First-principles data

At the r²SCAN level, MgBa4Si2N6 (space group Fddd) shows a net magnetic moment of 0.00 μB per formula unit.

According to optB86b-vdW, InS (space group P6_3/mmc) has a net magnetic moment of 0.00 μB per formula unit.

At the optB88-vdW level, La5Si3 (space group I4/mcm) shows a net magnetic moment of 0.00 μB per formula unit.

According to LDA (VWN), Co6AgNi (space group P-6m2) (remark: another spin order may be lower) has a net magnetic moment of 10.63 μB per formula unit.

At the optB86b-vdW level, Co3Fe (space group Pmm2) (remark: another spin order may be lower) shows a net magnetic moment of 7.15 μB per formula unit.

According to r2SCAN+rVV10, CdCs (space group P-1) has a net magnetic moment of 0.00 μB per formula unit.

At the r²SCAN level, EuI2 (space group Pnma) shows a net magnetic moment of 7.00 μB per formula unit.

According to r2SCAN+D4, SiAsH6I (space group Cm) has a net magnetic moment of 0.00 μB per formula unit.